DFT results

When FeMn₄Ta₅ (P4/mmm) is calculated with HSE, the density of states within about 0.2 eV of the Fermi level is 0.198 states/eV per atom, the spin polarisation near the Fermi level is 9.15 % and the largest spin moment on one atom is 2.126 μB. When AlTiGe (P-62m) (lattice fixed to that of ScAlGe) is calculated with rSCAN, the density of states within about 0.2 eV of the Fermi level is 0.522 states/eV per atom, the spin polarisation near the Fermi level is 7.89 % and the largest spin moment on one atom is 0.605 μB. We ran DFT-LDA on a Pt₃YAs(100) slab (I4mm) (film thickness 6.0 Å) and found that its density of states within about 0.2 eV of the Fermi level is 0.467 states/eV per atom. When AuRhMn (P4/nmm) is calculated with GGA-PBEsol, the density of states within about 0.2 eV of the Fermi level is 0.820 states/eV per atom, the spin polarisation near the Fermi level is 18.06 %, the largest spin moment on one atom is 3.497 μB, the magnetocrystalline anisotropy (positive for an easy axis) is 0.197 meV/atom, the magnetocrystalline anisotropy per volume (positive for an easy axis) is 2.155 MJ/m³ and the orbital moment of the most magnetic element is 0.016 μB. We ran rSCAN on BiInCu₂Ni₂ (P-6m2) and found that its density of states within about 0.2 eV of the Fermi level is 0.282 states/eV per atom. We ran optB88-vdW on Cd2Zn (C2/m) (on the lattice of Au2Zn) and found that its density of states within about 0.2 eV of the Fermi level is 0.299 states/eV per atom and its mean Fermi velocity is 13.83 10⁵ m/s. When SnAg₅ (C2) is calculated with HSE (remark: doubtful: this method may have relaxed the cell to another structure than the given one), the density of states within about 0.2 eV of the Fermi level is 0.226 states/eV per atom. When Fe₂HfYCGe₂ (Cm) (at 7.5 GPa) is calculated with DFT-LDA, the density of states within about 0.2 eV of the Fermi level is 0.505 states/eV per atom. When the (110) surface of BaCu4P2 (C2/m) (11.4 Å film) is calculated with optB86b-vdW, the density of states within about 0.2 eV of the Fermi level is 0.331 states/eV per atom. We ran GGA-PBEsol on Al₅CoY (P4/mmm) (uniaxially strained by +3% along [100]) and found that its density of states within about 0.2 eV of the Fermi level is 0.281 states/eV per atom, its energy relative to the unstrained cell is 8.824 meV/atom and its uniaxial stress, positive in tension is 5.533 GPa. When AlWO₄ (Cmmm) (uniaxially strained by -4.5% along [001]) is calculated with r2SCAN+SOC, the density of states within about 0.2 eV of the Fermi level is 0.162 states/eV per atom. We ran GGA-PBEsol on Al₆CuPtRu (P4mm) and found that its density of states within about 0.2 eV of the Fermi level is 0.393 states/eV per atom. We ran HSEsol on beta-W-type InNb₃ and found that its density of states within about 0.2 eV of the Fermi level is 1.057 states/eV per atom. We ran GGA-PBEsol on SnUS (P4/nmm) and found that its density of states within about 0.2 eV of the Fermi level is 1.919 states/eV per atom, its spin polarisation near the Fermi level is 79.56 %, its shear modulus (Hill average) is 57.48 GPa, its Young's modulus (Hill average) is 142.8 GPa, its elastic constant C11 is 169.9 GPa and its elastic constant C12 is 120.9 GPa. When RhPbCl₆ (R-3m) is calculated with AM05, the density of states within about 0.2 eV of the Fermi level is 0.519 states/eV per atom. When a (100)-oriented slab of MoVTa (ca. 8 Å thick, in the ordered crystal's own setting, outermost V sites occupied by Nb) is calculated with vdW-DF-cx, the density of states within about 0.2 eV of the Fermi level is 0.878 states/eV per atom. We ran SCAN on MgNi₂Nb (P4/mmm) and found that its density of states within about 0.2 eV of the Fermi level is 0.575 states/eV per atom and its mean Fermi velocity is 3.889 10⁵ m/s. We ran optPBE-vdW on Mg2Nb2Sc (I4/mmm) (on the lattice of Mg2Hf2Sc) and found that its density of states within about 0.2 eV of the Fermi level is 0.864 states/eV per atom. When C40 TaSi2 (P6422) is calculated with OFR2, the density of states within about 0.2 eV of the Fermi level is 0.325 states/eV per atom. We ran r2SCAN-L on Ti5WCo4 (P4/mmm) and found that its density of states within about 0.2 eV of the Fermi level is 1.038 states/eV per atom. When GaCoMn₂ (P4mm) is calculated with mTASK, the density of states within about 0.2 eV of the Fermi level is 0.655 states/eV per atom, the mean Fermi velocity is 3.311 10⁵ m/s, the spin polarisation near the Fermi level is -55.48 % and the largest spin moment on one atom is 3.888 μB. We ran r2SCAN+SOC on Au₆TaMg (P4/mmm) (+2.4% (100) biaxial strain) and found that its density of states within about 0.2 eV of the Fermi level is 0.500 states/eV per atom. We ran GGA-PBEsol on a Nb₃Ti₃Zr(110) slab (P2₁/m) (film thickness 7.7 Å) and found that its density of states within about 0.2 eV of the Fermi level is 1.420 states/eV per atom. When RuNbZr (I4mm) is calculated with r2SCAN+SOC, the density of states within about 0.2 eV of the Fermi level is 0.388 states/eV per atom and the mean Fermi velocity is 5.999 10⁵ m/s.